La-Co-In-Sn compound La3CoIn3Sn2 (space group P-62m, hexagonal)
functional: r²SCAN
absolute local spin moment on Co including SOC: 1.54 μ_B

Mn2IrGe (space group P4/mmm)
functional: r²SCAN
absolute local spin moment on Mn including SOC: 3.68 μ_B

cobalt palladium antimonide (CoPdSb2) (space group P-3m1, trigonal)
functional: r²SCAN
absolute local spin moment on Co including SOC: 0.59 μ_B

Fe-Co-Pt compound Fe4CoPt3 (space group I4/mmm, tetragonal)
functional: r²SCAN
absolute local spin moment on Fe including SOC: 3.23 μ_B
absolute local spin moment on Co including SOC: 1.92 μ_B
absolute local spin moment on Pt including SOC: 0.39 μ_B
total spin mag. moment incl. SO coupling: 15.43 μB per formula unit

Cs3Yb(SO4)3 (space group Cc)
functional: r²SCAN
absolute local spin moment on Yb including SOC: 0.85 μ_B

TaCoRhZn (space group F-43m)
functional: r²SCAN
absolute local spin moment on Co including SOC: 1.46 μ_B
absolute local spin moment on Rh including SOC: 0.15 μ_B

PaPuBr6 (space group C2/m)
functional: r²SCAN+rVV10
absolute local spin moment on Pa including SOC: 1.22 μ_B
absolute local spin moment on Pu including SOC: 5.06 μ_B
total spin mag. moment incl. SO coupling: 6.78 μB per formula unit

Cr-Rh-Ir compound CrRh4Ir (space group Cmmm, orthorhombic)
functional: r²SCAN
absolute local spin moment on Cr including SOC: 2.45 μ_B
absolute local spin moment on Rh including SOC: 0.31 μ_B
absolute local spin moment on Ir including SOC: 0.27 μ_B
total spin mag. moment incl. SO coupling: 1.05 μB per formula unit

Li4CoSnO6 (space group C2)
functional: r²SCAN+U
absolute local spin moment on Co including SOC: 1.06 μ_B

strontium bismuth oxide (Sr5Bi3O) (space group I4/mcm, tetragonal)
functional: r²SCAN+rVV10
absolute local spin moment on Bi including SOC: 0.00 μ_B

thallium manganese chromium telluride (Tl3Mn2CrTe6) (space group C2/m, monoclinic)
functional: r²SCAN+rVV10
absolute local spin moment on Mn including SOC: 4.20 μ_B
absolute local spin moment on Cr including SOC: 3.31 μ_B
total spin mag. moment incl. SO coupling: 11.35 μB per formula unit

rubidium mercury neptunium chloride (Rb2HgNpCl6) (space group R-3, rhombohedral)
functional: r²SCAN+rVV10
absolute local spin moment on Np including SOC: 2.73 μ_B
total spin mag. moment incl. SO coupling: 2.87 μB per formula unit

NiCoTe2O6 (space group C2, monoclinic)
functional: r²SCAN+U
absolute local spin moment on Ni including SOC: 1.69 μ_B
absolute local spin moment on Co including SOC: 2.51 μ_B
total spin mag. moment incl. SO coupling: 1.00 μB per formula unit

UK2Br4Cl2 (space group C2/m, monoclinic)
functional: r²SCAN+U
absolute local spin moment on U including SOC: 1.78 μ_B
total spin mag. moment incl. SO coupling: 1.90 μB per formula unit

Fe-Rh-Pt compound FeRhPt6 (space group P4/mmm, tetragonal)
functional: r²SCAN
absolute local spin moment on Fe including SOC: 3.52 μ_B
absolute local spin moment on Rh including SOC: 0.66 μ_B
absolute local spin moment on Pt including SOC: 0.36 μ_B
total spin mag. moment incl. SO coupling: 6.14 μB per formula unit

RaAmF5 (space group C2/c)
functional: r²SCAN
absolute local spin moment on Am including SOC: 5.29 μ_B

AmSO5H (space group P2_1/c, monoclinic)
functional: r²SCAN
absolute local spin moment on Am including SOC: 5.32 μ_B
total spin mag. moment incl. SO coupling: 5.84 μB per formula unit

Hf-Co-Pd compound HfCoPd2 (space group P4/mmm, tetragonal)
functional: r²SCAN
absolute local spin moment on Co including SOC: 1.40 μ_B

lithium neptunium fluoride (Li2NpF8) (space group I4/mmm, tetragonal)
functional: r²SCAN+U
absolute local spin moment on Np including SOC: 0.86 μ_B
total spin mag. moment incl. SO coupling: 0.91 μB per formula unit

V-Fe-Co-Pt compound VFeCoPt (space group Pmmm, orthorhombic)
functional: r²SCAN
absolute local spin moment on V including SOC: 1.84 μ_B
absolute local spin moment on Fe including SOC: 2.79 μ_B
absolute local spin moment on Co including SOC: 1.41 μ_B
total spin mag. moment incl. SO coupling: 1.89 μB per formula unit

TaCrGaC (space group P63mc)
functional: r²SCAN
absolute local spin moment on Cr including SOC: 1.97 μ_B

AlGaIr2Fe2Zr2 (space group P-4m2, tetragonal)
functional: r²SCAN
absolute local spin moment on Fe including SOC: 2.56 μ_B

Ag3NpF8 (space group I4/mmm)
functional: r²SCAN
absolute local spin moment on Ag including SOC: 0.12 μ_B
absolute local spin moment on Np including SOC: 2.14 μ_B
total spin mag. moment incl. SO coupling: 1.92 μB per formula unit

cesium rubidium mercury fluoride (CsRbHgF6) (space group P3m1, trigonal)
functional: r²SCAN
absolute local spin moment on Hg including SOC: 0.57 μ_B
absolute local spin moment on F including SOC: 0.23 μ_B